First-principles data

Within r2SCAN+rVV10, C11H10Cu2I2N2S (space group P-1) is found to have a volume of the unit cell of 702.2 Å³ and a number of formula units Z of 2.
Ca₂Ga₂Se₂S₃ (space group P-3m1, trigonal) was studied in r2SCAN+rVV10, where its cell volume equals 216.2 Å³ and its number of atoms in the cell equals 9.
Within HSE06+D3(BJ), Au2P2Se3S (space group P1) is found to have a unit-cell volume (8 atoms) of 174.0 Å³ and a volume per atom of 21.75 Å³.
Ca₄BiO₆ (space group R3, rhombohedral) was studied in r2SCAN+rVV10, where its cell volume V (hexagonal axes) equals 962.3 Å³ and its number of atoms in the cell equals 66.
LaRhSb (space group F-43m, cubic) was studied in DFT-r2SCAN, where its unit-cell volume equals 308.9 Å³ and its number of formula units Z equals 4.
Within DFT-PBEsol, Pd₈Sn (space group I4/mmm, tetragonal) is found to have a cell volume V of 270.0 Å³, a number of formula units Z of 2 and a volume per atom of 15.00 Å³.
tin (space group I4/m, tetragonal) was studied in DFT-r2SCAN, where its cell volume V (16 atoms) equals 447.8 Å³.
Ba₂LaCu₂VO₈ (space group P4/mmm, tetragonal) was studied in DFT-r2SCAN, where its volume of the conventional unit cell (14 atoms) equals 180.7 Å³.
Ca₃Mn₄N₇ (space group P1, triclinic) was studied in DFT-r2SCAN, where its cell volume V (14 atoms) equals 155.8 Å³.
B₄Sb₃P (space group P-43m, cubic) was studied in PET-OMAD-S+D3(BJ) (machine-learned potential), where its cell volume equals 124.6 Å³ and its number of atoms in the cell equals 8.
Within DFT-r2SCAN, Pt₃Pd (space group Cmmm, orthorhombic) is found to have a unit cell volume (Z = 2) of 121.3 Å³ and a volume per atom of 15.16 Å³.
Within DFT (LDA), face-centered tetragonal indium is found to have a cell volume V (2 atoms) of 49.60 Å³.
ZrTiLi₂ (space group Imma, orthorhombic) was studied in DFT-PBEsol, where its cell volume equals 312.9 Å³ and its number of formula units Z equals 4.
Within DFT-r2SCAN, SrZn₂Al₅ (space group Immm, orthorhombic) is found to have a cell volume V of 305.6 Å³, a number of atoms in the cell of 16 and a volume per atom of 19.10 Å³.
Within PET-OMat-S (machine-learned potential), GaB4P5 (space group R3m) is found to have a cell volume V (hexagonal axes) of 397.7 Å³, a number of formula units Z of 3 and a volume per atom of 13.26 Å³.
Na3PbNb4O12 (space group Im-3) was studied in DFT-r2SCAN, where its unit cell volume equals 487.2 Å³ and its number of formula units Z equals 2.
Sc2In4TeS7 (space group Pm) was studied in r2SCAN+D3(BJ), where its cell volume equals 358.6 Å³ and its number of atoms in the cell equals 14.
GaAlNAs (space group R3m, rhombohedral) was studied in DFT-PBEsol, where its unit cell volume (hexagonal axes) equals 197.9 Å³ and its number of formula units Z equals 3.
Nb₅MoSn₂ (space group P-4m2, tetragonal) was studied in DFT-PBEsol, where its unit cell volume equals 142.2 Å³, its number of formula units Z equals 1 and its volume per atom equals 17.78 Å³.
Within B3PW91, TlMgYCl6 (space group P312) is found to have a cell volume (Z = 1) of 284.5 Å³.
Ta₂NbW₂Mo₄ (space group C2/m, monoclinic) was studied in PET-OMat-S (machine-learned potential), where its unit-cell volume (Z = 2) equals 298.9 Å³ and its volume per atom equals 16.61 Å³.
Hf₄C₃P (space group R-3m, rhombohedral) was studied in DFT-r2SCAN, where its volume of the unit cell (hexagonal axes, 24 atoms) equals 330.5 Å³ and its volume per atom equals 13.77 Å³.
Pb₂GeSi₃C₆ (space group P31m, trigonal) was studied in MACE-MPA-0 (machine-learned potential), where its unit cell volume equals 164.0 Å³ and its number of formula units Z equals 1.
Within r2SCANh, Ba6SrPdSn8O24 (space group Pmm2) is found to have a volume of the conventional unit cell of 559.2 Å³ and a number of atoms in the cell of 40.
Within DFT-r2SCAN, Fe₃GaN (space group Cmcm, orthorhombic) (remark: doubtful) is found to have a cell volume V of 217.2 Å³ and a number of formula units Z of 4.
ThGaSi (space group P-6m2, hexagonal) was studied in DFT-r2SCAN, where its unit cell volume (3 atoms) equals 64.11 Å³.
Within DFT-PBEsol, Cd₂MgZnTe₄ (space group P222₁, orthorhombic) is found to have a unit-cell volume of 517.0 Å³ and a number of atoms in the cell of 16.
Within revPBE, calcium metagermanate perovskite (space group Pnma, orthorhombic) is found to have a unit cell volume (20 atoms) of 224.9 Å³.
Within DFT (LDA), 2H-CuInO2 (space group P63/mmc) is found to have a cell volume (Z = 2) of 107.2 Å³.
Within DFT-r2SCAN, hexagonal zirconium monoxide is found to have a cell volume (Z = 3) of 77.22 Å³.
YScAu₂Ga₂ (space group P-3m1, trigonal) was studied in DFT-r2SCAN, where its unit cell volume equals 117.3 Å³ and its number of atoms in the cell equals 6.
Within MACE-MPA-0 (machine-learned potential), LiHS (space group Pmc21) is found to have a cell volume V (Z = 4) of 192.4 Å³.